Computed values

hexagonal KMgP (#194) by HSE06 -> cell volume (6 atoms) 165.1 Å³, volume per atom 27.51 Å³
tetragonal Al3NAs2 (#119) by PET-OMAD-S (machine-learned potential) -> unit-cell volume 213.0 Å³, number of atoms in the cell 12
tetragonal Li3InMn4Sn4 (#107) by r²SCAN -> cell volume V (Z = 2) 510.1 Å³
orthorhombic Zr3TiO8 (#38) by rigid-ion Morse (force field) (remark: doubtful) -> volume of the unit cell 258.8 Å³, number of formula units Z 2, volume per atom 10.78 Å³
rhombohedral HfVSnS6 (#146) by r2SCAN+D3(BJ) -> conventional cell volume (hexagonal axes) 570.3 Å³, number of formula units Z 3, volume per atom 21.12 Å³
high-temperature Ru2Ge3 by OFR2 -> cell volume 302.2 Å³, number of atoms in the cell 20
tetragonal ZnBeSe2 (#122) by r²SCAN -> unit cell volume (16 atoms) 316.3 Å³
tetragonal WCo2Pt (#123) by PBEsol -> volume of the unit cell 49.96 Å³, number of atoms in the cell 4
δ-MoN (P63mc) by PBEsol -> volume of the conventional unit cell 157.1 Å³, number of formula units Z 8
monoclinic BaCaFeN2 (#12) by r²SCAN -> volume of the unit cell 393.4 Å³, number of formula units Z 4, volume per atom 19.67 Å³
tetragonal CdZn2STe2 (#119) by r²SCAN -> unit cell volume (Z = 2) 327.5 Å³, volume per atom 27.30 Å³
tetragonal Pd4Ni (#87) by r²SCAN -> unit cell volume (10 atoms) 142.6 Å³
monoclinic KFeHfTe4 (#8) by r²SCAN -> unit cell volume 476.6 Å³, number of atoms in the cell 14
orthorhombic Ag2CdSnTe2Se2 (#42) by r2SCAN+rVV10 -> unit cell volume 970.2 Å³, number of formula units Z 4
monoclinic W2ReS6 (#8) by r2SCAN+D3(BJ) -> conventional cell volume 322.0 Å³, number of formula units Z 2
Al2GaAs3 (R3) by r²SCAN -> unit-cell volume (hexagonal axes) 822.7 Å³, number of formula units Z 6, volume per atom 22.85 Å³